Simulation summary

With HSE06 hybrid DFT, we obtain for tetragonal Sc₂Rb₂F₄BrCl₃ (space group No. 107) an energy of formation of -3.07 eV/atom.
Calculations on monoclinic C₁₀H₈Br₄Cu₂S₈ (space group No. 14) with r2SCAN+rVV10 yield an elastic constant (C44) of 6.6 GPa, an elastic constant (C55) of 12.1 GPa, an elastic constant (C66) of 8.5 GPa, an elastic constant (C15) of 4.6 GPa, an elastic constant (C25) of -4.9 GPa and an elastic constant (C35) of 4.8 GPa.